ordered LiAgAuIn0.5Al0.5 (space group P-4m2, tetragonal) by r²SCAN -> Vzz(Ag) 1.04 ×10²¹ V/m², Vzz(In) -1.73 ×10²¹ V/m², quadrupole asymmetry parameter for indium 0.00, unsigned quadrupole coupling constant (QCC) of In 32.2 MHz, maximum indium nuclear quadrupole resonance (NQR) frequency 5.37 MHz
Li2AgP2O7 (space group C2/c, monoclinic) by r²SCAN -> Vzz(P) 5.83 ×10²¹ V/m², quadrupole asymmetry parameter for phosphorus 0.49
Nb2Ni3Ir3 intermetallic (space group Pmmm, orthorhombic) by r²SCAN -> Vzz(Nb) 2.34 ×10²¹ V/m², quadrupole asymmetry parameter for niobium 0.86, unsigned quadrupole coupling constant (QCC) of Nb 18.1 MHz, maximum niobium nuclear quadrupole resonance (NQR) frequency 2.83 MHz
MnHf(SO4)3 (space group R3c, rhombohedral) by r2SCAN+U -> Vzz(Mn) -0.45 ×10²¹ V/m², quadrupole asymmetry parameter for manganese 0.00, unsigned quadrupole coupling constant (QCC) of Mn 3.56 MHz, maximum manganese nuclear quadrupole resonance (NQR) frequency 1.07 MHz, Vzz(Hf) -1.64 ×10²¹ V/m², quadrupole asymmetry parameter for hafnium 0.00
C26H32Cd2N6O12 (space group P-1) by r2SCAN+rVV10 -> Vzz(Cd) -6.87 ×10²¹ V/m², quadrupole asymmetry parameter for cadmium 0.09
Cs2Sn2Ge2O7 (space group P-3m1, trigonal) by r²SCAN -> Vzz(Cs) 3.32 ×10²¹ V/m², quadrupole asymmetry parameter for cesium 0.00, unsigned quadrupole coupling constant (QCC) of Cs 0.276 MHz, maximum cesium nuclear quadrupole resonance (NQR) frequency 0.059 MHz, Vzz(Sn) -23.0 ×10²¹ V/m², quadrupole asymmetry parameter for tin 0.00
SrCa2MgRh intermetallic (space group P4/mmm, tetragonal) by r²SCAN -> Vzz(Rh) -8.18 ×10²¹ V/m², quadrupole asymmetry parameter for rhodium 0.00
Hf8Co2Pt intermetallic (space group C2/m, monoclinic) by r²SCAN -> Vzz(Co) 3.02 ×10²¹ V/m², quadrupole asymmetry parameter for cobalt 0.82, unsigned quadrupole coupling constant (QCC) of Co 30.7 MHz, maximum cobalt nuclear quadrupole resonance (NQR) frequency 6.09 MHz
Ca2Au2Hg3 intermetallic (space group Cmmm, orthorhombic) by r²SCAN -> Vzz(Ca) 0.71 ×10²¹ V/m², quadrupole asymmetry parameter for calcium 0.15, unsigned quadrupole coupling constant (QCC) of Ca 0.704 MHz, maximum calcium nuclear quadrupole resonance (NQR) frequency 0.151 MHz
ScPtGaAl intermetallic (space group Cmc21, orthorhombic) by r²SCAN -> Vzz(Sc) -3.62 ×10²¹ V/m², quadrupole asymmetry parameter for scandium 0.85, unsigned quadrupole coupling constant (QCC) of Sc 19.3 MHz, maximum scandium nuclear quadrupole resonance (NQR) frequency 3.81 MHz, Vzz(Ga) 2.72 ×10²¹ V/m², quadrupole asymmetry parameter for gallium 0.30
Sc2Co5SiB2 (space group P4/mbm) by r²SCAN -> Vzz(B) 0.09 ×10²¹ V/m², quadrupole asymmetry parameter for boron 0.90, unsigned quadrupole coupling constant (QCC) of B 0.091 MHz, maximum boron nuclear quadrupole resonance (NQR) frequency 0.051 MHz
rubidium silver nickel chloride (Rb3Ag2NiCl8) (space group P-3m1, trigonal) by r2SCAN+U+rVV10 -> Vzz(Ag) -10.9 ×10²¹ V/m², quadrupole asymmetry parameter for silver 0.00, Vzz(Ni) 0.27 ×10²¹ V/m², quadrupole asymmetry parameter for nickel 0.00, unsigned quadrupole coupling constant (QCC) of Ni 1.07 MHz, maximum nickel nuclear quadrupole resonance (NQR) frequency 0.536 MHz
Mn3Fe(PO4)6 (space group R3, rhombohedral) by r2SCAN+U -> Vzz(Fe) 0.10 ×10²¹ V/m², quadrupole asymmetry parameter for iron 0.00
scandium magnesium silicide (Sc2MgSi2) (space group P4/mbm, tetragonal) by r²SCAN -> Vzz(Sc) 1.49 ×10²¹ V/m², quadrupole asymmetry parameter for scandium 0.73, unsigned quadrupole coupling constant (QCC) of Sc 7.93 MHz, maximum scandium nuclear quadrupole resonance (NQR) frequency 1.60 MHz, Vzz(Mg) -0.05 ×10²¹ V/m², quadrupole asymmetry parameter for magnesium 0.00
barium platinum germanide (Ba2Pt5Ge4) (space group Cmce, orthorhombic) by r²SCAN -> Vzz(Ba) 12.3 ×10²¹ V/m², quadrupole asymmetry parameter for barium 0.83, unsigned quadrupole coupling constant (QCC) of Ba 70.5 MHz, maximum barium nuclear quadrupole resonance (NQR) frequency 39.1 MHz, Vzz(Ge) 8.12 ×10²¹ V/m², quadrupole asymmetry parameter for germanium 0.34
TiVNi6 (space group P-6m2) by r²SCAN -> Vzz(Ti) -1.41 ×10²¹ V/m², quadrupole asymmetry parameter for titanium 0.00, unsigned quadrupole coupling constant (QCC) of Ti 8.41 MHz, maximum titanium nuclear quadrupole resonance (NQR) frequency 1.80 MHz, Vzz(V) -3.15 ×10²¹ V/m², quadrupole asymmetry parameter for vanadium 0.00
olivine-type BeAl2O4 by r²SCAN -> Vzz(Be) 0.23 ×10²¹ V/m², quadrupole asymmetry parameter for beryllium 0.85, unsigned quadrupole coupling constant (QCC) of Be 0.292 MHz, maximum beryllium nuclear quadrupole resonance (NQR) frequency 0.162 MHz
lanthanum gallium nitride (LaGaN) (space group Cmcm, orthorhombic) by r²SCAN -> Vzz(La) 7.08 ×10²¹ V/m², quadrupole asymmetry parameter for lanthanum 0.07, unsigned quadrupole coupling constant (QCC) of La 35.3 MHz, maximum lanthanum nuclear quadrupole resonance (NQR) frequency 7.56 MHz, Vzz(Ga) 10.4 ×10²¹ V/m², quadrupole asymmetry parameter for gallium 0.14
SrGa3 (space group P63/mmc) by r²SCAN -> Vzz(Sr) -2.06 ×10²¹ V/m², quadrupole asymmetry parameter for strontium 0.00, unsigned quadrupole coupling constant (QCC) of Sr 15.2 MHz, maximum strontium nuclear quadrupole resonance (NQR) frequency 2.53 MHz, Vzz(Ga) 0.60 ×10²¹ V/m², quadrupole asymmetry parameter for gallium 0.23
potassium erbium copper selenide (KEr2Cu3Se5) (space group Cmcm, orthorhombic) by r²SCAN -> Vzz(K) 0.99 ×10²¹ V/m², quadrupole asymmetry parameter for potassium 0.72, unsigned quadrupole coupling constant (QCC) of K 1.45 MHz, maximum potassium nuclear quadrupole resonance (NQR) frequency 0.784 MHz
rubidium strontium tin oxide (Rb2SrSnO4) (space group I-4, tetragonal) by r²SCAN -> Vzz(Sr) 7.03 ×10²¹ V/m², quadrupole asymmetry parameter for strontium 0.00, unsigned quadrupole coupling constant (QCC) of Sr 51.8 MHz, maximum strontium nuclear quadrupole resonance (NQR) frequency 8.64 MHz, Vzz(Sn) 7.19 ×10²¹ V/m², quadrupole asymmetry parameter for tin 0.00
ordered FrBr0.4Cl0.6 (space group C2/m, monoclinic) by r2SCAN+rVV10 -> Vzz(Br) 0.88 ×10²¹ V/m², quadrupole asymmetry parameter for bromine 0.00, unsigned quadrupole coupling constant (QCC) of Br 6.56 MHz, maximum bromine nuclear quadrupole resonance (NQR) frequency 3.28 MHz
YPd9Al2 intermetallic (space group P4/mmm, tetragonal) by r²SCAN -> Vzz(Y) -0.31 ×10²¹ V/m², quadrupole asymmetry parameter for yttrium 0.00, Vzz(Al) -0.22 ×10²¹ V/m², quadrupole asymmetry parameter for aluminum 0.00, unsigned quadrupole coupling constant (QCC) of Al 0.795 MHz, maximum aluminum nuclear quadrupole resonance (NQR) frequency 0.238 MHz
ordered Hg0.5Zn0.5S (space group Pna21, orthorhombic) by r²SCAN -> Vzz(Zn) 0.45 ×10²¹ V/m², quadrupole asymmetry parameter for zinc 0.29, unsigned quadrupole coupling constant (QCC) of Zn 1.33 MHz, maximum zinc nuclear quadrupole resonance (NQR) frequency 0.393 MHz
sodium aluminum vanadium fluoride (NaAlVF6) (space group P-31c, trigonal) by r2SCAN+U -> Vzz(Na) 0.00 ×10²¹ V/m², Vzz(Al) 0.41 ×10²¹ V/m², quadrupole asymmetry parameter for aluminum 0.00, unsigned quadrupole coupling constant (QCC) of Al 1.46 MHz, maximum aluminum nuclear quadrupole resonance (NQR) frequency 0.438 MHz, Vzz(V) 1.45 ×10²¹ V/m²
Lu2CoAl3 intermetallic (space group P63/mmc, hexagonal) by r²SCAN -> Vzz(Lu) 6.97 ×10²¹ V/m², quadrupole asymmetry parameter for lutetium 0.06, unsigned quadrupole coupling constant (QCC) of Lu 588 MHz, maximum lutetium nuclear quadrupole resonance (NQR) frequency 126 MHz, Vzz(Co) -2.00 ×10²¹ V/m², quadrupole asymmetry parameter for cobalt 0.93
Cs2NpCl4F2 (space group I4/mmm) by r2SCAN+U -> Vzz(Cs) -2.14 ×10²¹ V/m², quadrupole asymmetry parameter for cesium 0.00, unsigned quadrupole coupling constant (QCC) of Cs 0.178 MHz, maximum cesium nuclear quadrupole resonance (NQR) frequency 0.038 MHz, Vzz(Cl) 3.07 ×10²¹ V/m², quadrupole asymmetry parameter for chlorine 0.32
rubidium plutonium fluoride (Rb2PuF5) (space group Pnma, orthorhombic) by r2SCAN+U -> Vzz(Rb) -3.06 ×10²¹ V/m², quadrupole asymmetry parameter for rubidium 0.93, unsigned quadrupole coupling constant (QCC) of Rb 9.89 MHz, maximum rubidium nuclear quadrupole resonance (NQR) frequency 5.61 MHz
platinum indium antimonide (Pt12In3Sb) (space group P4/mmm, tetragonal) by r²SCAN -> Vzz(Sb) 1.09 ×10²¹ V/m², quadrupole asymmetry parameter for antimony 0.00, unsigned quadrupole coupling constant (QCC) of Sb 14.3 MHz, maximum antimony nuclear quadrupole resonance (NQR) frequency 4.28 MHz
Zn2GaAl2 intermetallic (space group C2/m, monoclinic) by r²SCAN -> Vzz(Zn) -3.19 ×10²¹ V/m², quadrupole asymmetry parameter for zinc 0.19, unsigned quadrupole coupling constant (QCC) of Zn 9.40 MHz, maximum zinc nuclear quadrupole resonance (NQR) frequency 2.80 MHz, Vzz(Ga) -6.11 ×10²¹ V/m², quadrupole asymmetry parameter for gallium 0.94
Sr4Rh2Ga3 intermetallic (space group C2/m, monoclinic) by r²SCAN -> Vzz(Rh) -7.70 ×10²¹ V/m², quadrupole asymmetry parameter for rhodium 0.66
ThH2S (space group Pmmn, orthorhombic) by r²SCAN -> Vzz(Th) 19.6 ×10²¹ V/m², quadrupole asymmetry parameter for thorium 0.55, unsigned quadrupole coupling constant (QCC) of Th 1475 MHz, maximum thorium nuclear quadrupole resonance (NQR) frequency 420 MHz, Vzz(H) -0.49 ×10²¹ V/m², quadrupole asymmetry parameter for hydrogen 0.17